Within r2SCAN with HSE06 band edges, the Bi vacancy (VBi) in strontium bismuth oxide (Sr2Bi2O7) (space group Imma, orthorhombic) (4d (0.25, 0.25, 0.75), μ_i fixed by equilibrium with the decomposition products) (remark: further charges may be stable) is found to have a formation energy with Fermi level in mid gap of 3.41 eV.